When Ca2Pt4InSn3 (P-4m2) is calculated with DFT (r2SCAN), the electronic density of states at the Fermi level N(EF) is 0.47 per eV per atom.
We ran DFT (r2SCAN) on WCo3 (I4/mmm) and found that its modulus of rigidity is 143 GPa, its Young modulus is 366 GPa, its Poisson's coefficient ν is 0.27, its calculated density is 13.1 g/cm³, its bulk modulus under hydrostatic loading is 270 GPa and its elastic anisotropy index Aᵁ is 0.79.
We ran r2SCAN+U on BaMoSbO6 (P312) (at 300 K) and found that its median group velocity vg of the heat carriers in the most thermally resistive direction is 1.7 km/s and its median relaxation time τ of the heat carriers in the most thermally resistive direction is 9.7 ps.
We ran r2SCAN+U+rVV10 on a neutral Cl-site vacancy in MnCl2·H2O (Pnma) (site 4c at 0.47 0.25 0.63, Cl-rich) and found that its change in total magnetic moment is 1 Bohr magnetons.
When substitutional Zr on the La site in SrLaAgSe2S (Cmcm) (in the growth that favours it most) is calculated with r2SCAN+rVV10 with HSE06 band edges (remark: further charges may be stable), the formation energy with the Fermi level at midgap is 1.09 eV.
We ran r2SCAN+rVV10 with HSE06 band edges on ScAl3(100) (Pm-3m) on AgCuS(010) (Cmcm) (remark: this method failed a lab check: a barrier's change between two metals on one substrate) and found that its barrier height ΦBn is 0.369 eV and its barrier height ΦBp is 0.760 eV.
We ran DFT (LDA) on Rb3RhH6 (Fm-3m) and found that its calculated band gap is 2.77 eV.
We ran SOGGA on neutral antisite Zr on the Sn sublattice (site 1 of 4) in ZrMn6AlSn5 (P-6m2) (39-atom cell, from the pure elements) (remark: doubtful: it includes the strain energy of another functional's geometry) and found that its defect formation energy is 0.10 eV.
We ran r2SCAN+rVV10 on C24H30N4NiO2 (P-1) and found that its VB1–VB2 splitting is 0.14 eV.
We ran DFT (r2SCAN) on SrYAl4 (F-43m) and found that its cell volume per atom is 21.7 Å³ per atom.
We ran r2SCAN+U and HSE06 on Mn2VSbO6 (P2_1/c) and found that its highest polar LO phonon frequency is 751 cm^-1.
We ran SevenNet-0 (machine-learned potential) on KAlSe2O8 (C2/m) and found that its lowest q = 0 optical phonon frequency ν_opt (minus sign if imaginary) is 61.46 cm^-1.